Computed values

Ba₃TiAs₃ [Cmce] by r²SCAN+rVV10 => volume of the conventional unit cell 1835 Å³, number of atoms in the cell 56, volume per atom 32.76 Å³
Fe2RhCo [P4/mmm] by vdW-DF-C09 => unit cell volume 48.17 Å³, number of formula units Z 1
In₅AlAs₄Sb₂ [P3m1] by HISS => cell volume (Z = 1) 347.4 Å³, volume per atom 28.95 Å³
ScIn₃Ga₆O₁₂N₂ [P3m1] by r2SCAN => conventional cell volume 273.8 Å³, number of formula units Z 1, volume per atom 11.41 Å³
Sr2NiAg [P63/mmc] by MACE-MPA-0 (machine-learned potential) => unit cell volume 269.7 Å³, number of formula units Z 2
WC-type TaC by PET-OMAD-S (machine-learned potential) => volume of the unit cell (2 atoms) 22.64 Å³, volume per atom 11.32 Å³
Mg₂B [P3̄m1] by r2SCAN => unit cell volume (6 atoms) 94.99 Å³, volume per atom 15.83 Å³
alpha-Ti [P6₃/mmc] by PBEsol => volume of the conventional unit cell 33.38 Å³, number of atoms in the cell 2, volume per atom 16.69 Å³